Calculated properties

BiTaO4 in #2, Hf substitutional on Bi (Hf_Bi) (site 2 of 2), sublattice concentration 1/4 by r2SCAN-L => net spin moment of the cell 1 μB, largest spin moment on one atom 0.281 μB
Zr2Ti3VC6 in #123 by HSE06 => density of states within about 0.4 eV of the Fermi level 0.196 states/eV per atom